monoclinic Rb$_{3}$Y$_{2}$PuO$_{6}$ (space group C2/m) | r²SCAN | E above hull 11 meV per atom | cohesive energy E$_{c}$ 5.42 eV atom⁻¹ | D$_{calc}$ 6.10 g/cm^3 | E$_{form}$ (SOC) -2.853 eV atom⁻¹
monoclinic K$_{2}$Co$_{2}$Cl$_{7}$ (space group P2$_{1}$) | r2SCAN+U+rVV10 | E above hull 119 meV per atom | D$_{calc}$ 2.51 g/cm^3
B1 RbBr | r2SCAN+rVV10 | E above hull 0.0 meV per atom | cohesive energy E$_{c}$ 3.14 eV atom⁻¹ | D$_{calc}$ 3.42 g/cm^3; vs experiment: cohesive energy = 139.3 kcal/mol, density = 3.35 g/cm³ (single crystal, 300 K)
monoclinic CsOsC$_{3}$O$_{3}$Cl$_{3}$ (space group P2$_{1}$/c) | r²SCAN | E above hull 6 meV per atom | cohesive energy E$_{c}$ 5.17 eV atom⁻¹ | D$_{calc}$ 3.26 g/cm^3 | E$_{form}$ (SOC) -1.158 eV atom⁻¹
monoclinic K$_{3}$NaNp$_{2}$O$_{6}$ (space group C2/c) | r²SCAN | E above hull 0.0 meV per atom | cohesive energy E$_{c}$ 5.10 eV atom⁻¹ | D$_{calc}$ 5.92 g/cm^3
monoclinic BaNiAtO₆ (space group C2, monoclinic) | r2SCAN+U | E above hull 62 meV per atom | D$_{calc}$ 6.00 g/cm^3 | E$_{form}$ (SOC) -1.116 eV atom⁻¹
monoclinic Na$_{2}$Lu(CO$_{3}$)(PO$_{4}$) (space group P2$_{1}$/m) | r²SCAN | E above hull 40 meV per atom | cohesive energy E$_{c}$ 5.64 eV atom⁻¹ | D$_{calc}$ 3.87 g/cm^3
triclinic C$_{30}$H$_{30}$HgN$_{4}$ (space group P$\bar{1}$) | r2SCAN+rVV10 | E above hull 195 meV per atom | cohesive energy E$_{c}$ 4.93 eV atom⁻¹ | D$_{calc}$ 1.82 g/cm^3 | E$_{form}$ (SOC) 0.015 eV atom⁻¹
rhombohedral Cs$_{3}$Cr$_{2}$I$_{9}$ (space group R$\bar{3}$c) | r2SCAN+U+rVV10 | E above hull 16 meV per atom | D$_{calc}$ 4.86 g/cm^3 | E$_{form}$ (SOC) -1.094 eV atom⁻¹
Bi2TeO6 (space group Cmce) | r²SCAN | E above hull 8 meV per atom | cohesive energy E$_{c}$ 3.91 eV atom⁻¹ | D$_{calc}$ 8.81 g/cm^3 | E$_{form}$ (SOC) -1.139 eV atom⁻¹
monoclinic CdPoI$_{6}$ (space group C2/m) | r2SCAN+rVV10 | E above hull 34 meV per atom | cohesive energy E$_{c}$ 1.94 eV atom⁻¹ | D$_{calc}$ 5.41 g/cm^3 | E$_{form}$ (SOC) -0.325 eV atom⁻¹
orthorhombic LaTiF$_{6}$ (space group Immm) | r2SCAN+U | E above hull 99 meV per atom | D$_{calc}$ 3.11 g/cm^3
LiY4AgO8 (space group Cmmm) | r²SCAN | E above hull 51 meV per atom | cohesive energy E$_{c}$ 6.10 eV atom⁻¹ | D$_{calc}$ 5.67 g/cm^3
cubic Pb$_{2}$CrTaO$_{6}$ (space group Fm$\bar{3}$m) | r2SCAN+U | E above hull 30 meV per atom | D$_{calc}$ 9.84 g/cm^3 | E$_{form}$ (SOC) -2.205 eV atom⁻¹
monoclinic SrLaO$_{2}$(O$_{2}$) (space group Cm) | r²SCAN | E above hull 90 meV per atom | cohesive energy E$_{c}$ 5.38 eV atom⁻¹ | D$_{calc}$ 4.85 g/cm^3
CuInS2 (space group Pnma) | r²SCAN | E above hull 66 meV per atom | cohesive energy E$_{c}$ 3.62 eV atom⁻¹ | D$_{calc}$ 5.15 g/cm^3; vs experiment: CuInS2 (chalcopyrite, I-42d): density = 4.75 g/cm³
tetragonal ZnV$_{2}$O$_{4}$ (space group I4$_{1}$/a) | r2SCAN+U | E above hull 0.0 meV per atom | D$_{calc}$ 5.16 g/cm^3; vs experiment: ZnV2O4 (spinel, Fd-3m): density = 5.16 g/cm³ (X-ray density)
orthorhombic K$_{5}$O$_{2}$Br (space group Cmcm) | r2SCAN+rVV10 | E above hull 69 meV per atom | cohesive energy E$_{c}$ 2.81 eV atom⁻¹ | D$_{calc}$ 2.21 g/cm^3
orthorhombic Sr$_{6}$Br$_{7}$Cl$_{5}$ (space group Amm2) | r2SCAN+rVV10 | E above hull 99 meV per atom | cohesive energy E$_{c}$ 4.15 eV atom⁻¹ | D$_{calc}$ 3.23 g/cm^3
monoclinic HfV$_{2}$O$_{6}$ (space group Cm) | r2SCAN+U | E above hull 70 meV per atom | D$_{calc}$ 6.20 g/cm^3 | E$_{form}$ (SOC) -2.872 eV atom⁻¹
monoclinic C$_{9}$H$_{13}$NOS$_{2}$ (space group P2$_{1}$/m) | r2SCAN+rVV10 | E above hull 122 meV per atom | cohesive energy E$_{c}$ 4.54 eV atom⁻¹ | D$_{calc}$ 1.48 g/cm^3
trigonal SrInBi (space group P3m1) | r2SCAN+rVV10 | E above hull 89 meV per atom | cohesive energy E$_{c}$ 3.02 eV atom⁻¹ | D$_{calc}$ 6.62 g/cm^3 | E$_{form}$ (SOC) -0.632 eV atom⁻¹
InGaF6 (space group P-31c) | r²SCAN | E above hull 7 meV per atom | cohesive energy E$_{c}$ 4.17 eV atom⁻¹ | D$_{calc}$ 4.92 g/cm^3
monoclinic Ba$_{2}$CdUO$_{6}$ (space group C2/m) | r²SCAN | E above hull 0.0 meV per atom | cohesive energy E$_{c}$ 5.74 eV atom⁻¹ | D$_{calc}$ 7.44 g/cm^3 | E$_{form}$ (SOC) -2.999 eV atom⁻¹
monoclinic Cd$_{3}$(C$_{4}$O$_{4}$)$_{2}$(OH)$_{2}$ (space group C2/m) | r2SCAN+rVV10 | E above hull 313 meV per atom | cohesive energy E$_{c}$ 5.13 eV atom⁻¹ | D$_{calc}$ 3.72 g/cm^3
orthorhombic Cu$_{2}$ZnSI$_{2}$ (space group Cmc2$_{1}$) | r2SCAN+rVV10 | E above hull 45 meV per atom | cohesive energy E$_{c}$ 3.06 eV atom⁻¹ | D$_{calc}$ 5.48 g/cm^3 | E$_{form}$ (SOC) -0.398 eV atom⁻¹
RbMnScTe3 (space group Cmcm) | r2SCAN+rVV10 | E above hull 0.0 meV per atom | cohesive energy E$_{c}$ 3.86 eV atom⁻¹ | D$_{calc}$ 4.90 g/cm^3 | E$_{form}$ (SOC) -1.186 eV atom⁻¹
cubic Li$_{6}$CoBr$_{8}$ (space group Fm$\bar{3}$m) | r2SCAN+U | E above hull 7 meV per atom | D$_{calc}$ 3.76 g/cm^3
poitevinite (CuSO$_{4}$·H$_{2}$O) | r²SCAN | E above hull 0.0 meV per atom | cohesive energy E$_{c}$ 4.05 eV atom⁻¹ | D$_{calc}$ 3.33 g/cm^3
orthorhombic RbHgNpTe$_{3}$ (space group Cmcm) | r2SCAN+rVV10 | E above hull 0.0 meV per atom | cohesive energy E$_{c}$ 3.36 eV atom⁻¹ | D$_{calc}$ 6.97 g/cm^3 | E$_{form}$ (SOC) -0.996 eV atom⁻¹
clinoenstatite (MgSiO$_{3}$) (space group P2$_{1}$/c) | r²SCAN | E above hull 0.0 meV per atom | cohesive energy E$_{c}$ 6.05 eV atom⁻¹ | D$_{calc}$ 3.21 g/cm^3; vs experiment: density = 3.2 g/cm³ (clinoenstatite)
monoclinic Ba$_{2}$CdSbP (space group P2$_{1}$/m) | r2SCAN+rVV10 | E above hull 26 meV per atom | cohesive energy E$_{c}$ 3.48 eV atom⁻¹ | D$_{calc}$ 5.06 g/cm^3 | E$_{form}$ (SOC) -1.057 eV atom⁻¹